DFT results

Formula & Space group & Functional & Remark & Result \\
\hline
ThTiO4 & I41/a & DFT (PBEsol) & - & magnetic moment 0.00 μB/formula unit \\
LaBiO$_4$ & P2$_1$ & r2SCAN meta-GGA & - & total magnetic moment 0.00 μB per formula unit \\
WC-type zirconium monosulfide & - & r2SCAN+rVV10 & - & total magnetic moment 0.00 μB per formula unit \\
K2PdI6 & I4/mmm & r2SCAN+rVV10 & - & total magnetic moment 0.00 μB/formula unit \\
NiWO4 & P2/c & r2SCAN meta-GGA & other calculations of this phase find no net moment & net moment per formula unit 2.00 μB \\
Mg$_2$ZnO$_3$ & Fddd & r2SCAN+rVV10 & - & magnetic moment 0.00 μB per formula unit \\
La$_2$RhAs & R$\bar{3}$m & r2SCAN+rVV10 & - & total spin moment 0.00 μB per formula unit \\
SrMg$_2$Sb$_2$ & P$\bar{3}$m1 & r2SCAN meta-GGA & - & net magnetic moment 0.00 μB per formula unit \\
Cu$_3$Ge$_{15}$O$_{26}$ & Cm & r2SCAN meta-GGA & - & net moment per formula unit 0.00 μB \\
LiAlS2 & Pmc21 & r2SCAN+rVV10 & - & total spin moment per formula unit 0.00 μB \\
MnSnN$_2$ & Pna2$_1$ & HSE06 hybrid DFT & - & total magnetization per formula unit 0.00 Bohr magnetons \\
Ga$_2$GeS & I$\bar{4}$2d & r2SCAN meta-GGA & - & total spin moment per formula unit 0.00 μB \\
Cs$_6$Cu$_4$O$_9$ & Cm & r2SCAN meta-GGA & - & total magnetization per formula unit 0.00 Bohr magnetons \\
Mn$_3$Ir & Fm$\bar{3}$m & r2SCAN meta-GGA & another spin order may be lower & magnetic moment 12.07 μB/formula unit \\
Ce$_3$AlN & Pm$\bar{3}$m & PBEsol+SOC & - & total spin moment 1.54 μB/formula unit \\
ThSbTe & P4/nmm & r2SCAN+D4 & - & total magnetic moment per formula unit 0.00 μB \\